r2SCAN meta-GGA predicts that TiNb3B4 (titanium niobium boride) in No. 25 has an enthalpy of formation of -0.88 eV atom⁻¹.

HSE06 hybrid DFT predicts that BeCr2PaO6 in P1 has a theoretical electronic band gap of 2.80 eV.

HSE06, as a correction to r²SCAN+rVV10 gives a (10-14)-oriented surface of calcite-type aluminum orthoborate a surface ionisation potential at the HSE06 level of 9.18 eV and a surface HSE06 electron affinity of 1.22 eV.

r2SCAN meta-GGA gives Sc2HfPd3Ge3 (scandium hafnium palladium germanide) in No. 38 an unscreened Drude plasma energy of 3.06 eV, a lowest principal unscreened plasma frequency of 2.20 eV, a lowest volume plasmon energy Ep of 16.34 eV, a total solar absorptance of an opaque surface of 51 %, a daylight transmission at 10 nm thickness of 29 % and a width of the hyperbolic frequency range of 0.00 eV.